Computed values

SrAgSi3 (I4mm) by r2SCAN meta-GGA => unit cell volume (10 atoms) 197.5 Å³, volume per atom 19.75 Å³
AgCu₃P₈ (P1, #1) by r2SCAN meta-GGA => unit cell volume 201.4 Å³, number of atoms in the cell 12
Ni₃Cs₂P₂I₂ (Fmm2, #42) by PET-OMAD-S+D3(BJ) (machine-learned potential) (remark: doubtful: it relaxed to a cell whose proportions differ from the given one's by over 8%) => unit cell volume (Z = 4) 914.9 Å³, volume per atom 25.41 Å³
GaCu₃S₄ (I-42m, #121) by HSE06 hybrid DFT => unit cell volume (Z = 2) 293.6 Å³, volume per atom 18.35 Å³
vacancy-ordered double perovskite SnCs₂I₆ by r2SCAN meta-GGA => unit cell volume (36 atoms) 1660 Å³
AlInZnS₄ (I-4, #82) by OFR2 => unit cell volume (Z = 2) 309.3 Å³
MnRb₂Br₄ (I4/mmm, #139) by MACE-MPA-0 (machine-learned potential) (remark: not the ground state) => unit cell volume (14 atoms) 507.9 Å³, volume per atom 36.28 Å³
GaAuSTe (R3m, #160) by DFT (PBE) => unit cell volume (hexagonal axes) 321.9 Å³, number of formula units Z 3
Au₂PdLiO₄ (C2/m, #12) by r2SCAN meta-GGA => unit cell volume (Z = 2) 188.8 Å³
Y₄P₃Se (I4/mmm, #139) by GAM => unit cell volume (16 atoms) 369.8 Å³, volume per atom 23.11 Å³
MoW₃O₁₂ (P4/mmm, #123) by DFT (PBEsol) => unit cell volume 220.1 Å³, number of formula units Z 1
Al5P3As2 (I-4m2) by GFN1-xTB (tight binding) => unit cell volume 429.2 Å³, number of atoms in the cell 20, volume per atom 21.46 Å³
Zn₃NiRh₂ (P4/mmm, #123) by MACE-MPA-0 (machine-learned potential) => unit cell volume (6 atoms) 79.87 Å³
α-GaCuO₂ by MACE-MPA-0 (machine-learned potential) => unit cell volume (hexagonal axes) 137.8 Å³, number of formula units Z 3
KTlZnBr4 (P21/m) by r2SCAN+rVV10 => unit cell volume (14 atoms) 446.6 Å³, volume per atom 31.90 Å³
MoRu₂Nb₃ (Amm2, #38) by PET-OMat-S (machine-learned potential) => unit cell volume (12 atoms) 196.5 Å³
WO₃ (P-42₁m, #113) by DFT (PBE) => unit cell volume 229.6 Å³, number of atoms in the cell 16, volume per atom 14.35 Å³
PtCo₂CrN (P4/mmm, #123) by DFT-LDA (remark: doubtful) => unit cell volume (Z = 1) 51.56 Å³, volume per atom 10.31 Å³
NiAs-type AlAs (P63/mmc) by DFT (PBEsol) => unit cell volume (4 atoms) 72.25 Å³
MoSrS₃ (Pm-3m, #221) by BEEF-vdW => unit cell volume 109.8 Å³, number of formula units Z 1
Nb4AlSb2 (I4/mcm) by r2SCAN meta-GGA => unit cell volume (28 atoms) 550.2 Å³, volume per atom 19.65 Å³
rhombohedral Al₄C₃ by r2SCAN meta-GGA => unit cell volume (hexagonal axes) 240.0 Å³, number of formula units Z 3
InRhTi₄ (P4/mmm, #123) by r2SCAN+D3(BJ) => unit cell volume 99.33 Å³, number of formula units Z 1, volume per atom 16.55 Å³
BiHg₃ (Fm-3m, #225) by DFT-LDA => unit cell volume (Z = 4) 385.2 Å³
GaInO₃ (R-3, #148) by DFT (PBEsol) => unit cell volume (hexagonal axes, Z = 6) 335.9 Å³
FrSr2F5 (I4/mmm) by DFT (PBEsol) => unit cell volume 323.5 Å³, number of formula units Z 2, volume per atom 20.22 Å³
Sn₃Zn₂Ba₃ (Cmcm, #63) by r2SCAN meta-GGA => unit cell volume 1012 Å³, number of atoms in the cell 32
Ni₇MgH₄ (I4/mmm, #139) by DFT (PBE) => unit cell volume 200.4 Å³, number of atoms in the cell 24, volume per atom 8.350 Å³
Ge3SiC4 (Pm) by HSE06 hybrid DFT => unit cell volume 95.78 Å³, number of formula units Z 1
Co3Au (Pm-3m) by EAM (force field) => unit cell volume 50.45 Å³, number of formula units Z 1, volume per atom 12.61 Å³
open-framework Si (Si24) by DFT (PBE) => unit cell volume (24 atoms) 527.8 Å³, volume per atom 21.99 Å³
MgCs₉I₁₁ (P6₃, #173) by r2SCAN meta-GGA => unit cell volume (42 atoms) 2465 Å³